DFT-r2SCAN predicts that the Cu(F) alloy at 800 K has a grain boundary segregation free energy of -0.884 eV, a GB segregation energy at the energetically preferred site of -1.23 eV and a lattice volume expansion per solute atom of 0.606 Å³.
DFT-r2SCAN predicts that the Ni(Ag) alloy at 700 K has a grain boundary segregation free energy of -0.615 eV, a GB segregation energy at the energetically preferred site of -0.917 eV and a lattice volume expansion per solute atom of 6.729 Å³.